Simulation summary

HoAgSn in P6₃mc, no. 186, positive charge carriers (holes) | r2SCAN + spin-orbit coupling (remark: The undoped crystal's own electrons and holes change the coefficient by 10 μV/K or more up to 10²⁰ per cm³ at 300 K, up to 10²⁰ at 600 K and up to 10²¹ at 900 K, and the second set's often at heavier doping and lower temperature too. Those values, of which some even have their sign reversed, hang on the overlap, and on giving electrons and holes the same relaxation time. r2SCAN can close a real gap. In the DFT code and without spin-orbit coupling, HSE06 gives these bands no gap) | thermoelectric power at 600 K and a carrier density of 1e+18 cm⁻³ -25 uV/K | thermoelectric power at 600 K and a carrier density of 1e+19 cm⁻³ -25 uV/K | thermoelectric power at 600 K and a carrier density of 1e+20 cm⁻³ -24 uV/K | thermoelectric power at 600 K and a carrier density of 1e+21 cm⁻³ 14 uV/K
Li₈Hg₃ in R-3m, no. 166 | r²SCAN | d_NN(Li–Hg) 2.76 Å | shortest Li–Li bond length 2.78 Å
Ca₂Ni₃AgSb₄ in P-4m2, no. 115 | r²SCAN | occupation n_5p per Sb atom 4.0 | occupied Sb 5p band centre relative to E_F -3.52 eV
Na₂Cu₂HfS₄(0 0 1) surface in C2/m, no. 12 | r²SCAN | surface energy per unit area 0.35 J m⁻²
Rh2Al3 in I4/mmm | r2SCAN+SOC | volume 13.7 Å^3/atom
Gd₃GaO₆ in Cmc2₁, no. 36 | r2SCAN and HSE06 | position of the strongest infrared absorption band 305 1/cm | absolute infrared intensity of the most intense band 1490 km/mol | total infrared absorption intensity 7522 km/mol | highest polar longitudinal optical phonon frequency 679 1/cm
Sc6WO12 in R-3 | r²SCAN | volume 14.7 Å^3/atom
alpha-Zr₂O(PO₄)₂ | r²SCAN | d_NN(P–O) 1.51 Å | d_NN(Zr–O) 2.01 Å
WₓMo₁₋ₓS₂ (x = 0.881) in P6₃/mmc, no. 194, random mixed crystal | r2SCAN+rVV10 | energy of mixing -0.7 meV atom⁻¹ | interaction parameter of mixing Ω_mix -0.019 eV per shared site | theoretical density 7.25 g cm⁻³ | excess volume over the linear Vegard interpolation between end members 0.0 %
NiMnFeS₃ in P2₁/m, no. 11 | r2SCAN+rVV10 | stiffness coefficient c44 32.6 GPa | stiffness coefficient c55 26.6 GPa | stiffness coefficient c66 20.8 GPa | stiffness coefficient c15 7.7 GPa | stiffness coefficient c25 7.5 GPa | stiffness coefficient c35 26.8 GPa
Tl₃Bi₂NpTe₆ in C2/m, no. 12, 237Np nuclear gamma resonance (NGR) spectrum | r2SCAN+rVV10 | Np Mössbauer shift δ (w.r.t. NpAl₂) 22 mm/s
Zr₄NbTe₄ in I4/m, no. 87 | r²SCAN | calculated band gap with SOC 0.00 eV
L12 YIn₃ | r2SCAN with the coupling to phonons | r2SCAN Sommerfeld coefficient 7.41 mJ/(mol K²)
La₂CoC in Immm, no. 71 | r2SCAN+rVV10 | density of states at the Fermi level 0.77 per eV per atom
KAsF6 in R-3m, Nd on K's site | HSE (remark: further charges may be stable; 4f levels left out) | (+2/0) thermodynamic transition level above the valence band edge 4.51 eV | (+2/0) thermodynamic transition level below the conduction band edge 3.45 eV
Sc₄MgIr₃ in R-3m, no. 166, 193Ir nuclear gamma resonance (NGR) spectrum | r²SCAN | average Mössbauer isomer shift (IS) referenced to iridium metal 1.50 mm/s
Al(TeO3)F in P21/c | r²SCAN | V_zz at the Al nucleus -1.01 ×10²¹ V/m² | EFG asymmetry (Al) 0.38 | magnitude of the Al quadrupole coupling constant 3.58 MHz | highest Al NQR frequency 1.04 MHz | V_zz at the Te nucleus -47.4 ×10²¹ V/m² | EFG asymmetry (Te) 0.33
CrTi₃S₈ in R-3m, no. 166 | r2SCAN+rVV10 | M_tot (monolayer) 2.36 μB per formula unit | monolayer thickness t (top to bottom atomic plane) 2.88 Å | layer strain upon isolation from the bulk -0.2 % | repeat distance per layer in the bulk 5.92 Å | minimum interlayer atom–atom distance 3.63 Å
Pt3Ni on amorphous ZrO2 | r²SCAN (remark: a learned potential made the glass; this method failed a lab check: effective work function on HfO₂) | eWF 4.971 eV
SrCaGa₄O₈ in Imm2, no. 44 | r²SCAN | volume 13.5 Å^3/atom
CsAgCl₃ in I4/mmm, no. 139, positive charge carriers (holes) | r2SCAN + spin-orbit coupling (remark: The undoped crystal's own electrons and holes change the coefficient by 10 μV/K or more up to 10²¹ per cm³ at 300 K, up to 10²¹ at 600 K and up to 10²¹ at 900 K, and the second set's often at heavier doping and lower temperature too. Those values, of which some even have their sign reversed, hang on the overlap, and on giving electrons and holes the same relaxation time. r2SCAN can close a real gap. HSE06 gives these bands no gap) | thermoelectric power at 600 K and a carrier density of 1e+18 cm⁻³ -15 uV/K | thermoelectric power at 600 K and a carrier density of 1e+19 cm⁻³ -15 uV/K | thermoelectric power at 600 K and a carrier density of 1e+20 cm⁻³ -15 uV/K | thermoelectric power at 600 K and a carrier density of 1e+21 cm⁻³ 9 uV/K
ScIn6GaN8 in P3m1 | mBEEF | strong-absorption onset (α = 10 μm⁻¹) 2.418 eV | optical reflectivity at a wavelength of 589 nm 20.04 % | index of refraction at 589 nm 2.563 | k (589 nm) 0.353 | index of refraction at 193 nm 1.987 | k (193 nm) 1.397
AgGaSiS4 in I-4, Sr on Ag's site, in the growth that favours it most | r2SCAN with HSE06 band edges (remark: further charges may be stable) | formation energy with the Fermi level at midgap 1.62 eV
Mn₆NiGaN₂ in Fm-3m, no. 225 | r²SCAN | interband imaginary permittivity ε″ at 0.5 eV 31 | interband imaginary permittivity ε″ at 0.75 eV 29 | interband imaginary permittivity ε″ at 1 eV 21 | interband imaginary permittivity ε″ at 1.25 eV 17 | interband imaginary permittivity ε″ at 1.5 eV 17 | interband imaginary permittivity ε″ at 2 eV 17